| formula | symmetry | method | cohesive energy (E_coh) [eV/atom] | mass density [g/cm³] |
|---|---|---|---|---|
| Ba3Cu | Cmcm | r²SCAN+rVV10 | 2.63 | 4.20 |
| Au2Ba5Sb | I4/mcm, no. 140 | r2SCAN | 3.25 | 6.43 |
| Mg2Ca8Sr | C2/m, no. 12 | r2SCAN | 1.93 | 1.67 |
| Eu2(CO3)2(C2O4)·2H2O | Amm2, no. 38 | r2SCAN | 5.31 | 3.08 |